First-principles data

Formula	Symmetry	Theory	Result
Al3BaSi	I4mm, No. 107	r²SCAN	average QTAIM charge of Ba 1.15 e; average QTAIM charge of Al 0.35 e; average QTAIM charge of Si -2.20 e
Cr4InNaS8	F-43m, No. 216	r²SCAN	average QTAIM charge of Na 0.83 e; average QTAIM charge of In 1.35 e; average QTAIM charge of Cr 1.42 e; average QTAIM charge of S -0.98 e
Mn4Nd8Ba5O21	I4/m, No. 87	r2SCAN+U	average QTAIM charge of Ba 1.53 e; average QTAIM charge of Nd 2.12 e; average QTAIM charge of Mn 1.41 e; average QTAIM charge of O -1.44 e
TiIn2CaO6	R3, No. 146	r²SCAN	average QTAIM charge of Ca 1.59 e; average QTAIM charge of In 1.95 e; average QTAIM charge of Ti 2.35 e; average QTAIM charge of O -1.31 e